compound & case & method & (1+/3+) CTL above the VBM [eV] & (1+/3+) CTL below the CBM [eV] & (0/1+) CTL above the VBM [eV] & (0/1+) CTL below the CBM [eV] & (1−/0) CTL above the VBM [eV] & (1−/0) CTL below the CBM [eV] \\
\hline
orpiment (As$_2$S$_3$) & As$_{S}$ center, site 4e at 0.06 0.71 0.12 & DFT-HSE06 & 0.45 & 2.27 & 0.47 & 2.25 & 1.42 & 1.30 \\